Computed values

We ran r2SCAN+rVV10 on Bi2AlTe2BrCl4 (space group C2/c, no. 15) and found that its density-of-states mass md* for holes is 1.9 m0, its VB effective density of states at 300 K is 6.4e+19 cm⁻³ and its energy separation ΔE to the next valence band is 0.26 eV.

When Au2SnS3 (space group Cmc2_1, no. 36) is calculated with r2SCAN+rVV10, the density-of-states mass md* for holes is 0.91 m0, the VB effective density of states at 300 K is 2.2e+19 cm⁻³ and the energy separation ΔE to the next valence band is 0.61 eV.

When Zr(SO4)2·4H2O (space group Fddd, no. 70) is calculated with r2SCAN+rVV10, the density-of-states mass md* for holes is 9.0 m0, the VB effective density of states at 300 K is 6.8e+20 cm⁻³ and the energy separation ΔE to the next valence band is 0.00 eV.

We ran r2SCAN+rVV10 on NaSbF4 (space group P21/c) and found that its density-of-states mass md* for holes is 3.7 m0, its VB effective density of states at 300 K is 1.8e+20 cm⁻³ and its energy separation ΔE to the next valence band is 0.00 eV.

When SrPb5Br12 (space group C2/m, no. 12) is calculated with r2SCAN+rVV10, the density-of-states mass md* for holes is 3.0 m0, the VB effective density of states at 300 K is 1.3e+20 cm⁻³ and the energy separation ΔE to the next valence band is 0.05 eV.

We ran r2SCAN+rVV10 on Hg3SbBr3 (space group Pm, no. 6) and found that its density-of-states mass md* for holes is 0.62 m0, its VB effective density of states at 300 K is 1.2e+19 cm⁻³ and its energy separation ΔE to the next valence band is 0.54 eV.

When Mg4NCl5 (space group C2/m, no. 12) is calculated with r2SCAN+rVV10, the density-of-states mass md* for holes is 6.0 m0, the VB effective density of states at 300 K is 3.7e+20 cm⁻³ and the energy separation ΔE to the next valence band is 0.28 eV.

We ran r2SCAN+U+rVV10 on Mn2BrF3 (space group P-3m1, no. 164) and found that its density-of-states mass md* for holes is 3.4 m0, its VB effective density of states at 300 K is 1.5e+20 cm⁻³, its splitting between the top valence band and the next same-spin band is 0.00 eV and its energy separation between the spin-up and spin-down valence-band maxima is 1.64 eV.